DFT results

C5Si4Zr (#156); SCAN+rVV10; calculated electronic band gap 1.25 eV